First-principles data

HSE gives YAgGe (P63/mmc) a D(E) averaged from about 0.4 eV below to about 0.4 eV above EF of 0.232 states/eV per atom.
TASK predicts that a neutral tellurium vacancy defect (Vac_Te) in Sc5GaTe4 (I4/m) (simulation box of 30 atoms) has a D(E) averaged from about 0.4 eV below to about 0.4 eV above EF of 0.490 states/eV per atom.
optB88-vdW gives MoPdRh7 (Imm2) a D(E) averaged from about 0.4 eV below to about 0.4 eV above EF of 1.033 states/eV per atom.
r²SCAN gives V18CuNi2P3 (P3) a D(E) averaged from about 0.4 eV below to about 0.4 eV above EF of 1.036 states/eV per atom and a ΔE_mix vs. P3 V6NiP and P3 V6CuP of -0.864 meV per atom.
r²SCAN gives Ti6C5S (C2/m) a D(E) averaged from about 0.4 eV below to about 0.4 eV above EF of 0.286 states/eV per atom.
mBEEF gives a neutral nitrogen interstitial (N_i) in Cr7Se8 (C2/m) (simulation box of 30 atoms) a D(E) averaged from about 0.4 eV below to about 0.4 eV above EF of 0.404 states/eV per atom, a degree of spin polarisation around EF of 9.20 %, a total magnetization of the cell of 7.99 μ_B and a maximum atom-resolved spin moment of 3.628 μ_B.
BEEF-vdW predicts that Zr4HfTaMo2C8 (C2/m) (-1% equibiaxial strain in (001)) has a D(E) averaged from about 0.4 eV below to about 0.4 eV above EF of 0.341 states/eV per atom.
SOGGA gives a neutral palladium antisite on the gold site (Pd_Au) in Pd5Au2Cu (I4/mmm) (simulation box of 32 atoms) a D(E) averaged from about 0.4 eV below to about 0.4 eV above EF of 1.213 states/eV per atom.
HSE gives a neutral native germanium interstitial (Ge_i) in La3Pt4Ge4 (Immm) (simulation box of 33 atoms) a D(E) averaged from about 0.4 eV below to about 0.4 eV above EF of 0.447 states/eV per atom.
DFT-LDA predicts that zirconium disilicide (ZrSi2) (C2/c) has a D(E) averaged from about 0.4 eV below to about 0.4 eV above EF of 0.281 states/eV per atom.
r²SCAN predicts that FeZrF6 (P4/mmm) (P4/mmm chemical order, 33% hetero-pairs) has a D(E) averaged from about 0.4 eV below to about 0.4 eV above EF of 0.367 states/eV per atom, a degree of spin polarisation around EF of -76.35 %, a maximum atom-resolved spin moment of 3.958 μ_B and an E − E(Fm-3m ordering) of 143.2 meV per atom.
DFT-LDA predicts that Si substituting for Ga (site 2 of 2) in Ag12Ga3Sn (P4/mmm) (1 in 6) (remark: doubtful: the k-mesh, or the interpolation on it, may be too coarse) has a D(E) averaged from about 0.4 eV below to about 0.4 eV above EF of 0.343 states/eV per atom.
rev-vdW-DF2 predicts that tantalum mononitride (TaN) (P63/mmc) has a D(E) averaged from about 0.4 eV below to about 0.4 eV above EF of 0.174 states/eV per atom.
r2SCAN+D3(BJ) gives a scandium atom occupying a vanadium lattice site (Sc_V) in 1T-vanadium(IV) sulfide (1 out of 9) a D(E) averaged from about 0.4 eV below to about 0.4 eV above EF of 0.453 states/eV per atom, a degree of spin polarisation around EF of 72.22 %, a total magnetization of the cell of 7.217 μ_B and a maximum atom-resolved spin moment of 1.147 μ_B.
r2SCAN+rVV10+SOC gives a neutral Si vacancy (site 1 of 3) in Pt2Ni12Si7 (P-6) (42-atom cell) a D(E) averaged from about 0.4 eV below to about 0.4 eV above EF of 0.510 states/eV per atom.
r²SCAN gives Mo4CoGaSe2S6 (R3m) a D(E) averaged from about 0.4 eV below to about 0.4 eV above EF of 0.251 states/eV per atom, a degree of spin polarisation around EF of -62.55 %, a maximum atom-resolved spin moment of 1.295 μ_B and a ΔE_mix vs. F-43m Mo4CoGaS8 and F-43m Mo4CoGaSe8 of -1.829 meV per atom.
r2SCAN+SOC predicts that a sodium atom occupying an aluminum lattice site (Na_Al) in NiAs-type aluminium arsenide (2.78% Na-doped) has a D(E) averaged from about 0.4 eV below to about 0.4 eV above EF of 0.242 states/eV per atom.
r²SCAN predicts that Cd3Zn3SeTe5 (P2/m) (at 6 GPa) has a D(E) averaged from about 0.4 eV below to about 0.4 eV above EF of 0.324 states/eV per atom.
WC gives NbMoO4 (I-4m2) a D(E) averaged from about 0.4 eV below to about 0.4 eV above EF of 0.275 states/eV per atom.
GGA-PBEsol gives Pd4Ag2AlGa (Pmmm) (m/n superlattice, m = 2, n = 2) a D(E) averaged from about 0.4 eV below to about 0.4 eV above EF of 0.292 states/eV per atom.
HSE gives Ca2La2Ag8Si7Ge (I4/mmm) (small pair separation) a D(E) averaged from about 0.4 eV below to about 0.4 eV above EF of 0.229 states/eV per atom.
DFT-LDA predicts that Ag7In2Ga2Sn (Cmmm) has a D(E) averaged from about 0.4 eV below to about 0.4 eV above EF of 0.311 states/eV per atom.
MS0 gives an antimony atom occupying a tungsten lattice site (Sb_W) in TaWS2Se2 (P3m1) (1 out of 4) a D(E) averaged from about 0.4 eV below to about 0.4 eV above EF of 0.433 states/eV per atom.
r²SCAN gives Fe2Ni4MgHgN2 (I4/mmm) a D(E) averaged from about 0.4 eV below to about 0.4 eV above EF of 0.531 states/eV per atom, a degree of spin polarisation around EF of -33.31 %, an ω_max(Γ) of the simulation cell of 706.3 cm^-1, a maximum atom-resolved spin moment of 2.510 μ_B and a ΔE_mix vs. P4/mmm FeNi2HgN and P4/mmm FeNi2MgN of 10.65 meV per atom.
MS-PBEl predicts that Ta3WMo2N4 (P4mm) has a D(E) averaged from about 0.4 eV below to about 0.4 eV above EF of 0.313 states/eV per atom.
HSE gives Co3SiGe3 (Cm) a D(E) averaged from about 0.4 eV below to about 0.4 eV above EF of 0.455 states/eV per atom.
GGA-PBEsol gives Mn3Fe6Ni4Pd2 (P-1) (fixed Mn3Fe6Co2Ni4 cell) (remark: doubtful) a D(E) averaged from about 0.4 eV below to about 0.4 eV above EF of 1.299 states/eV per atom, a degree of spin polarisation around EF of -13.20 % and a maximum atom-resolved spin moment of 1.229 μ_B.
r²SCAN predicts that Fe2Co5Ge (Pbam) has a D(E) averaged from about 0.4 eV below to about 0.4 eV above EF of 0.623 states/eV per atom, a degree of spin polarisation around EF of -49.27 % and a maximum atom-resolved spin moment of 3.041 μ_B.
GGA-PBEsol gives a neutral hafnium vacancy defect (Vac_Hf) (6-fold site) in Hf5AlSn2 (C2/c) (simulation box of 32 atoms) a D(E) averaged from about 0.4 eV below to about 0.4 eV above EF of 0.927 states/eV per atom.
r²SCAN gives Li6AgPdGa4Al6 (P-62m) a D(E) averaged from about 0.4 eV below to about 0.4 eV above EF of 0.272 states/eV per atom and a ΔE_mix vs. P-62m Li3PdGa2Al3 and P-62m Li3AgGa2Al3 of 0.623 meV per atom.
HSE predicts that Hf substituting for Nb (next to 13 Nb and 1 Pd) in Nb2Pd (P4/nmm) (1 in 16) has a D(E) averaged from about 0.4 eV below to about 0.4 eV above EF of 0.674 states/eV per atom.
SG4 gives Au3In4Sn2 (P3m1) a D(E) averaged from about 0.4 eV below to about 0.4 eV above EF of 0.341 states/eV per atom.